First-principles data

- Co3Cu3Sb2 (space group No. 99): PBEsol conventional cell volume 104.9 Å³, number of formula units Z 1
- Mg4PbP2As2 (space group No. 123): MACE-MPA-0 (machine-learned potential) conventional cell volume (Z = 1) 220.7 Å³, volume per atom 24.52 Å³
- Ti3Mo4 (space group No. 12): PBE conventional cell volume 222.9 Å³, number of formula units Z 2
- RhPdGa (space group No. 62): r2SCAN conventional cell volume (12 atoms) 169.6 Å³